Computed values

1. vacancy-ordered double perovskite cesium hexabromostannate (space group Fm-3m): HSE06 hybrid DFT computed energy gap 2.75 eV
2. Zr2CrAg2S6 (space group P2/c): r2SCAN meta-GGA volume 20.2 Å³/atom
3. CuAu-I ordered In0.5Ga0.5As (space group P-4m2), substitutional S impurity at the As site paired with a substitutional Te impurity at the As site, modeled as an ordered alloy: HSE06 hybrid DFT net spin moment at charge +2 0 μB
4. Zn5CuSc6 (space group Cmmm): r2SCAN meta-GGA Fermi-level density of states 0.74 per eV per atom
5. Fe15Si (space group Pm-3m): r2SCAN meta-GGA N_3d(EF) of Fe in states/(eV·Fe atom) 0.45, N_3p(EF) of Si in states/(eV·Si atom) 0.22
6. ordered Mg1.5Zn3.5Au (space group R-3m): r2SCAN meta-GGA density of states at the Fermi level with spin-orbit coupling 0.20 per eV per atom
7. AlPbSbO6 (space group P-31c): r2SCAN meta-GGA r2SCAN-calculated gap in the absence of spin-orbit effects 0.93 eV
8. molybdenite (molybdenum disulfide) (space group P6_3/mmc), Au interstitial: DD-RSH-CAM zero-phonon transition energy for hole capture by the q = 0 defect 1.25 eV, Franck-Condon shift dFC for capture of a hole by a center of charge 0 0.21 eV, PL band maximum ħω_max for radiative capture of a VBM hole in charge state 0 1.05 eV, PL FWHM (300 K, hole capture, initial charge 0) 0.25 eV
9. HfU2S6 (space group C2/m): r2SCAN+rVV10 computed energy gap 0.00 eV
10. Pd3TlH (space group Pm-3m), holes: HSE06 + spin-orbit coupling absolute Seebeck coefficient S(T = 600 K) at doping level N = 1e+18 cm⁻³ 15 μV/K, absolute Seebeck coefficient S(T = 600 K) at doping level N = 1e+19 cm⁻³ 15 μV/K, absolute Seebeck coefficient S(T = 600 K) at doping level N = 1e+20 cm⁻³ 15 μV/K, absolute Seebeck coefficient S(T = 600 K) at doping level N = 1e+21 cm⁻³ 16 μV/K
11. GaCsSbH (space group P3m1): r2SCAN meta-GGA volume 28.5 Å³/atom
12. L12 Ga3Sc(211) slab (space group Pm-3m): r2SCAN meta-GGA work function 4.00 eV